Calculated properties

[r2SCAN+rVV10] BaPd2InSb (P4/nmm): E above hull = 115 meV atom⁻¹, E_coh per atom = 4.05 eV per atom, density of states at the Fermi energy = 0.35 per eV per atom, bare Sommerfeld coefficient = 4.05 mJ/(mol K²), ρ_calc = 8.01 g/cm³, formation energy with SOC = -0.740 eV per atom
[r2SCAN meta-GGA] HfNi7 (Fm-3m): E above hull = 127 meV atom⁻¹, E_coh per atom = 4.99 eV per atom, density of states at the Fermi energy = 0.93 per eV per atom, bare Sommerfeld coefficient = 17.44 mJ/(mol K²), ρ_calc = 10.52 g/cm³, formation energy with SOC = -0.127 eV per atom
[r2SCAN meta-GGA] Th2C2Se (C2/c): E above hull = 0.0 meV atom⁻¹, E_coh per atom = 7.04 eV per atom, density of states at the Fermi energy = 0.31 per eV per atom, bare Sommerfeld coefficient = 3.65 mJ/(mol K²), ρ_calc = 9.36 g/cm³, formation energy with SOC = -1.103 eV per atom
[r2SCAN meta-GGA] La3AgN3 (P4/mmm): E above hull = 101 meV atom⁻¹, E_coh per atom = 5.36 eV per atom, density of states at the Fermi energy = 0.32 per eV per atom, bare Sommerfeld coefficient = 5.18 mJ/(mol K²), ρ_calc = 7.23 g/cm³
[r2SCAN meta-GGA] MnFe6Co (R-3m): E above hull = 68 meV atom⁻¹, E_coh per atom = 4.50 eV per atom, density of states at the Fermi energy = 0.44 per eV per atom, bare Sommerfeld coefficient = 8.24 mJ/(mol K²), ρ_calc = 7.78 g/cm³
[r2SCAN+rVV10] PdV2S6 (C2/m): E above hull = 70 meV atom⁻¹, E_coh per atom = 4.39 eV per atom, density of states at the Fermi energy = 0.15 per eV per atom, bare Sommerfeld coefficient = 3.24 mJ/(mol K²), ρ_calc = 4.21 g/cm³
[r2SCAN meta-GGA] GdFeSi (P4/nmm): E above hull = 44 meV atom⁻¹, E_coh per atom = 4.97 eV per atom, density of states at the Fermi energy = 0.49 per eV per atom, bare Sommerfeld coefficient = 3.42 mJ/(mol K²), ρ_calc = 7.23 g/cm³
[r2SCAN meta-GGA] Pt2ZrSi (Cmcm): E above hull = 0.0 meV atom⁻¹, E_coh per atom = 6.57 eV per atom, density of states at the Fermi energy = 0.37 per eV per atom, bare Sommerfeld coefficient = 3.48 mJ/(mol K²), ρ_calc = 13.13 g/cm³, formation energy with SOC = -1.121 eV per atom
[r2SCAN meta-GGA] SmNiC2 (Amm2): E above hull = 0.0 meV atom⁻¹, density of states at the Fermi energy = 0.34 per eV per atom, bare Sommerfeld coefficient = 3.20 mJ/(mol K²), ρ_calc = 7.59 g/cm³
[r2SCAN meta-GGA] Ca6Zn5Ge (Cmmm): E above hull = 68 meV atom⁻¹, E_coh per atom = 2.30 eV per atom, density of states at the Fermi energy = 0.46 per eV per atom, bare Sommerfeld coefficient = 13.1 mJ/(mol K²), ρ_calc = 3.66 g/cm³
[r2SCAN meta-GGA] Co2RhTe6 (C2/m): E above hull = 14 meV atom⁻¹, E_coh per atom = 3.42 eV per atom, density of states at the Fermi energy = 0.25 per eV per atom, bare Sommerfeld coefficient = 5.31 mJ/(mol K²), ρ_calc = 7.98 g/cm³, formation energy with SOC = -0.247 eV per atom
[r2SCAN meta-GGA] LaCoRhSi2 (I-4m2): E above hull = 17 meV atom⁻¹, E_coh per atom = 5.56 eV per atom, density of states at the Fermi energy = 0.54 per eV per atom, bare Sommerfeld coefficient = 6.35 mJ/(mol K²), ρ_calc = 6.94 g/cm³